{"formula": "Ba2Np2O7", "sg": "Imma", "xc": "DFT-r2SCAN", "unit-cell volume [Å³]": 750.6, "number of atoms in the cell": 44}
{"formula": "cesium potassium lithium telluride (CsKLi2Te2)", "sg": "P-3m1, no. 164", "xc": "DFT-PBEsol", "cell volume [Å³]": 192.7, "number of formula units Z": 1}